## TaMoSe₄ [P6̄m2, hexagonal], V_Se⁰ (next to 3 Mo), under -0.75% of biaxial strain in the (0001) plane, 24-atom cell
PBE+D3(BJ) results
mean outward relaxation of the nearest neighbours around the defect: -0.035 Å
maximum atomic displacement in the host lattice: 0.041 Å

## CdZnSnO₄ [Imma, orthorhombic], V_Zn⁰, 28-atom cell
GGA-PBEsol results
mean outward relaxation of the nearest neighbours around the defect: 0.138 Å
maximum atomic displacement in the host lattice: 0.151 Å

## TaMoSe₃Te [P3m1, trigonal], Mo_Te⁰, 24-atom cell
rev-vdW-DF2 results
mean outward relaxation of the nearest neighbours around the defect: -0.132 Å
maximum atomic displacement in the host lattice: 0.311 Å

## SrCaTi₂O₆ [I4̄2m, tetragonal], Ti_Ca⁰, 40-atom cell
GGA-PBEsol results
mean outward relaxation of the nearest neighbours around the defect: -0.071 Å
maximum atomic displacement in the host lattice: 0.481 Å

## KTaO3 [Pm-3m], neutral K vacancy, 40-atom cell
r2SCAN meta-GGA results
mean outward relaxation of the nearest neighbours around the defect: 0.028 Å
maximum atomic displacement in the host lattice: 0.028 Å

## GaIn₆P₇ [R3m, rhombohedral], V_In⁰ (site 2 of 6), 42-atom cell
GGA-PBEsol results
mean outward relaxation of the nearest neighbours around the defect: -0.301 Å
maximum atomic displacement in the host lattice: 0.384 Å

## Na4Ag4SeSTe2 [I4mm], neutral Te vacancy, 24-atom cell
r2SCAN meta-GGA results
mean outward relaxation of the nearest neighbours around the defect: -0.098 Å
maximum atomic displacement in the host lattice: 0.341 Å

## HAlO₂ [Pmn2₁, orthorhombic], V_O⁰ (site 2 of 2), 32-atom cell
GGA-PBEsol results
mean outward relaxation of the nearest neighbours around the defect: -1.176 Å
maximum atomic displacement in the host lattice: 1.177 Å

## delta-MoN [P6₃mc, hexagonal], V_Mo⁰ (site 2 of 2), 32-atom cell
GGA-PBEsol results
mean outward relaxation of the nearest neighbours around the defect: -0.001 Å
maximum atomic displacement in the host lattice: 0.121 Å

## SnGe₂Sb₂Te₆ [Cm, monoclinic], V_Te⁰ (site 6 of 6), 33-atom cell
rVV10 results
mean outward relaxation of the nearest neighbours around the defect: 0.410 Å
maximum atomic displacement in the host lattice: 0.412 Å

## NbNi3 [Pmmn], neutral Ni vacancy (site 1 of 2), 32-atom cell
GGA-PBEsol results
mean outward relaxation of the nearest neighbours around the defect: -0.019 Å
maximum atomic displacement in the host lattice: 0.068 Å

## GaAlNP [P3m1, trigonal], Ga_N⁰, 36-atom cell
GGA-PBEsol results
mean outward relaxation of the nearest neighbours around the defect: 0.276 Å
maximum atomic displacement in the host lattice: 0.323 Å

## alpha-quartz BeF2 [P3121], neutral F vacancy, 27-atom cell
GGA-PBE results
mean outward relaxation of the nearest neighbours around the defect: -0.154 Å
maximum atomic displacement in the host lattice: 0.364 Å

## tuite (Ca₃P₂O₈), V_O⁰ (2-fold site), 52-atom cell
GGA-PBEsol results
mean outward relaxation of the nearest neighbours around the defect: -0.232 Å
maximum atomic displacement in the host lattice: 0.232 Å

## Cd₅HgS₆ [Pm, monoclinic], V_S⁰ (site 4 of 6), 24-atom cell
GGA-PBEsol results
mean outward relaxation of the nearest neighbours around the defect: -0.225 Å
maximum atomic displacement in the host lattice: 1.135 Å

## ordered RuGa₀.₅Al₀.₅ [P4/mmm, tetragonal], V_Ru⁰, 32-atom cell
GGA-PBEsol results
mean outward relaxation of the nearest neighbours around the defect: -0.015 Å
maximum atomic displacement in the host lattice: 0.025 Å